First-principles data

Q: What does r2SCAN give for Zn5Ni6La3 [Immm]?
A: The resistivity times mean free path along worst axis is 30.9 ×10⁻¹⁶ Ω m².

Task: estimate the r2SCAN+rVV10 result for Mo3V2O14 [C2].
Answer: shear modulus 21 GPa and Young's modulus 53 GPa

Task: estimate the r2SCAN result for AlNi3Ca3 [Cmcm].
Answer: absorption of a small sphere in water (400 to 700 nm) 22 μm²/μm³ and absorption of a small sphere in water (700 to 1350 nm) 6.9 μm²/μm³

Q: What does PBEsol give for Li2CdSnBr6 [R3] (remark: without LO-TO splitting)?
A: The highest zone-center phonon is 241 cm-1.

Q: What does r2SCAN+rVV10 give for the Td-WTe2/1L-GeS contact?
A: The unrelaxed work of separation is 0.306 J/m², the spacing is 3.21 Å, the work function of the contact is 4.69 eV and the change of vacuum level on adding the sheet is 0.0779 eV.

Q: What does r2SCAN+U+rVV10 give for CsHgMoCl6 [P312]?
A: The Curie Weiss temperature is -34 K.

Task: estimate the r2SCAN with HSE06 band edges result for Si on B's site in Ba2Ho(BO3)2Cl [P21/m] (site 2e at 0.62 0.25 0.27, in the growth that favours it most).
Answer: formation energy with Fermi level at valence band top (charge +1) -2.07 eV, formation energy with Fermi level at valence band top (charge 0) 2.22 eV and formation energy with Fermi level at valence band top (charge -1) 6.58 eV

Q: What does r2SCAN give for HfTiMoNi [F-43m]?
A: The wavelength (dip in reflectance) is 470 nm and the reflectance (dip in reflectance) is 47 %.

Task: estimate the PBEsol result for ScGd3S [Pm-3m].
Answer: elastic constant C44 21.04 GPa, largest spin moment on one atom 7.037 μB, Poisson's ratio (Hill average) 0.270, longitudinal speed of sound in a polycrystal 3.901 km/s, transverse speed of sound in a polycrystal 2.191 km/s and elastic Debye temperature 237.1 K

Q: What does r2SCAN+rVV10 give for Pn-3m SiC2N4(110) on Cc Ga2Se3(010)?
A: The work of separation is 0.51 J/m², the shortest distance across is 1.86 Å and the interface dipole is 0.33 eV.

Task: estimate the r2SCAN+rVV10 result for Fr2AgSbBr6 [Fm-3m].
Answer: formation energy -1.23 eV/atom

Task: estimate the PBEsol+U result for Mg2VO4 [I41/amd].
Answer: electronic permittivity 4.24, ionic permittivity 9.25, refractive index 2.06, birefringence 0.021, reflectance below the gap 0.120 and electronic polarisability 8.97 Å³ per formula unit

Task: estimate the r2SCAN+U and HSE06 result for KVO(PO4) (potassium vanadyl phosphate) [P2_12_12_1].
Answer: electronic permittivity 2.58, ionic permittivity 2.88, refractive index 1.61, birefringence 0.112, reflectance below the gap 0.054 and electronic polarisability 9.66 Å³ per formula unit

Q: What does r2SCAN+SOC give for Al2Cu2Te3Se [C2]?
A: The undoped Seebeck coefficient (900 K) is -400 μV/K.

Q: What does r2SCAN give for SnAl5Sr4Ba [P-6m2]?
A: The bulk modulus is 37 GPa.

Task: estimate the rev-vdW-DF2+U result for Mn2CuAs2O8 [P-1].
Answer: magnetic moment 0.85 μB/atom

Task: estimate the r2SCAN+U result for ZnCr2Se4O12 [Pc].
Answer: magnetic moment 0.32 μB/atom

Task: estimate the r2SCAN with HSE06 band edges result for YSi on Si(110) (remark: this method failed a lab check: a barrier's change on adding atoms).
Answer: electron barrier 0.543 eV and hole barrier 0.576 eV

Task: estimate the HSE06 result for LuAlB2O6 [R-3].
Answer: calculated band gap 7.78 eV

Task: estimate the r2SCAN result for CuNb2Zr2 [I4/mmm].
Answer: density of states within about 0.2 eV of the Fermi level 1.035 states/eV per atom, Drude plasma energy (mean over directions) 4.575 eV, Drude plasma energy (in the basal plane) 5.076 eV, Drude plasma energy (along c) 3.356 eV, resistivity times mean free path, ρλ (mean over directions) 9.710 10⁻¹⁶ Ω m² and resistivity times mean free path, ρλ (in the basal plane) 8.073 10⁻¹⁶ Ω m²

Task: estimate the r2SCAN result for Ca2LaAu2 [P4/mbm].
Answer: interband ε2 (3 eV) 5.2 and interband ε2 (5 eV) 6.1

Task: estimate the r2SCAN+rVV10 result for ThAg3I2Br6 [C2/m].
Answer: plasma frequency 1.24 eV, rms Fermi velocity 1.68 ×10⁵ m/s, resistivity times mean free path 58.2 ×10⁻¹⁶ Ω m², lowest plasma frequency 1.10 eV, highest plasma frequency 1.37 eV and resistivity times mean free path along best axis 50.9 ×10⁻¹⁶ Ω m²

Q: What does r2SCAN and r2SCAN+rVV10 give for tetragonal thallium monoselenide?
A: The static dielectric constant is 34.3.

Q: What does r2SCAN give for Zn5PtY2 [Cmcm]?
A: The volume is 18.4 Å³/atom.

Task: estimate the PBEsol result for Ru2Pt3 [R-3m].
Answer: lowest optical phonon at the zone centre (negative if imaginary) 52.31 cm⁻¹

Q: What does a photovoltaic cell's simulation (drift-diffusion, with HSE06's gap and AMSET on r2SCAN's bands) give for Ca8As5Br [I-4]?
A: The cell efficiency under the lamp is 9.5 %, the fill factor under the lamp is 80 %, the short-circuit current per watt under the lamp is 115 mA/W and the open-circuit voltage under the lamp is 1.03 V.

Task: estimate the HSE06 result for a Ba3IrC3N3(0001) slab [P6_3/m] (top layer Ba3IrC3N3, then Ba3IrC3N3, from the bulk band edges).
Answer: surface ionization energy 2.43 eV

Q: What does r2SCAN give for Sn2CaO4 [Imma]?
A: The energy above hull is 119 meV/atom, the cohesive energy is 4.92 eV/atom, the density is 5.27 g/cm³ and the formation energy with spin-orbit coupling is -2.060 eV/atom.

Task: estimate the PBEsol result for wurtzite magnesium selenide [P6_3mc].
Answer: transverse speed of sound in a polycrystal 2.102 km/s and elastic Debye temperature 237.4 K

Task: estimate the r2SCAN with HSE06 band edges result for Ca on Zr's site in perovskite CaZrS3 [Pnma] (remark: further charges may be stable).
Answer: emission width at 300 K (electron capture at charge -1) 0.48 eV

Q: What does r2SCAN with HSE06 band edges give for a copper-on-aluminum antisite in Al2Cu2TeSe3 [C2] (in the growth that favours it most)?
A: The formation energy with Fermi level at valence band top (charge -2) is 2.96 eV.

Task: estimate the r2SCAN+SOC result for Al8ScLa7O24 [Pm-3m].
Answer: r2SCAN gap with the coupling 3.05 eV